Simulation summary

r2SCAN gives VNiSb (vanadium nickel antimonide) (space group P63/mmc) (remark: doubtful) a cell volume (6 atoms) of 89.77 Å³ and a volume per atom of 14.96 Å³.
r2SCAN+U predicts that Ti3SiO8 (space group C2/c) has a cell volume (48 atoms) of 457.9 Å³.